Simulation summary

We ran HSE06 on CdF2 in Pnma and found that its longest F bond length in the first coordination shell is 2.363 Å.